Computed values

DFT-r2SCAN run on La2Cu2Sn (Cmmm) finished: quadrupole coupling size (Cu) = 33.8 MHz, highest NQR line (Cu) = 17.5 MHz, field gradient Vzz (Sn) = 13.9 ×10²¹ V/m², field gradient's asymmetry (Sn) = 0.75
r2SCAN+SOC run on ilmenite-type zinc metagermanate (R-3) finished: valence spin splitting = 0.00 meV, valence spin splitting coefficient α = 0.00 eV Å, conduction spin splitting = 0.00 meV, conduction spin splitting coefficient α = 0.00 eV Å